Q: What does r2SCAN+rVV10 give for Ti2Te3 (P-31c)?
A: The Fermi-level DOS including spin-orbit effects is 0.47 per eV per atom.